Simulation summary

K3SbTe3 (P2_13) was studied in HSE, where its calculated energy gap equals 2.4 eV.
Within r²SCAN+U, GeV2O4F2 (Pnma) is found to have a density of states effective mass for electrons of 10 m_0, a CB effective density of states at 300 K of 8.4e+20 cm⁻³, a separation between the lowest conduction band and the next one of the same spin of 0.00 eV, a valence-band hole effective mass of 14 m_0, a density-of-states mass md* for holes of 11 m_0 and a valence band effective density of states Nv at 300 K of 8.6e+20 cm⁻³.
Within r²SCAN+rVV10, γ-In2Se3 (T/K = 300) is found to have a 50% quantile of the κL-weighted phonon frequency distribution for a 100 nm grain size of 24 1/cm and a 90% quantile of the κL-weighted phonon frequency distribution for a 100 nm grain size of 58 1/cm.
Within r²SCAN+rVV10, MnGa(001) on top of α-W(100) is found to have a W_sep of 4.22 J/m^2 and a shortest film–substrate distance of 2.45 angstrom.
Within r²SCAN+rVV10, the Ru(0001)/Ta2O5(100) interface is found to have an equilibrium interface separation deq of 1.93 angstrom.
Within r²SCAN+rVV10, P-3m1 Ta2C(0001) on Pmmn CuTe(001) is found to have a W_sep of 2.21 J/m^2, a shortest film–substrate distance of 2.74 angstrom and a work function of Ta2C minus that of CuTe of 0.353 eV.
Within r²SCAN, the (010) surface of CsCdAl2As3 (Ama2) is found to have an E_surf of 0.4 J/m^2.
amorphous B0.61P0.22Ca0.17Ox was studied in r²SCAN+rVV10 (remark: a learned potential made the glass), where its mass density equals 2.43 g/cm^3.
Within r²SCAN, Y2Zn6In (P-3m1) is found to have a K0 of 79 GPa.
Ag2Se2O7 (P21/c) was studied in r²SCAN, where its effective electron mass in the b direction equals 0.41 m_0, its electron effective mass along a direction 6° from [101] equals 0.42 m_0 and its electron effective mass along a direction 15° from [10−1] equals 0.48 m_0.
In3Ga4N3As4 (R3m) was studied in PET-OMat-S (machine-learned potential), where its C44 equals 21.73 GPa, its νH equals 0.360, its Vickers hardness (empirical model) equals 3.241 GPa, its polycrystalline longitudinal elastic wave velocity vl equals 4.185 km s⁻¹, its speed of sound (shear waves, polycrystal) equals 1.956 km s⁻¹ and its θD^el equals 239.9 K.
Within r²SCAN+rVV10, amorphous Al0.52Ta0.18Ti0.17Si0.13Ox (remark: a learned potential made the glass; this method failed its lab check; its conductivities tend to be low) is found to have a 100 K thermal conductivity by the Allen-Feldman (AF) method of 0.410 W/m·K, a 150 K thermal conductivity by the Allen-Feldman (AF) method of 0.619 W/m·K, a 200 K thermal conductivity by the Allen-Feldman (AF) method of 0.777 W/m·K, a 250 K thermal conductivity by the Allen-Feldman (AF) method of 0.895 W/m·K, a 400 K thermal conductivity by the Allen-Feldman (AF) method of 1.10 W/m·K and a 500 K thermal conductivity by the Allen-Feldman (AF) method of 1.16 W/m·K.